First-principles data

formula & symmetry & functional & enthalpy of formation [eV per atom] \\
\hline
trigonal CrBiPoO$_{6}$ & P$\bar{3}$1c, No. 163 & DFT-r2SCAN & -1.38 \\
trigonal Rb$_{2}$Sn$_{2}$AsBi & P3m1, No. 156 & PET-MAD-S 1.6 (machine-learned potential) & -0.41 \\
Ti2NbCoSi4 & Pmmm & DFT-r2SCAN & -0.33 \\
hexagonal Ni$_{5}$Co & P$\bar{6}$m2, No. 187 & OFR2 & 0.02 \\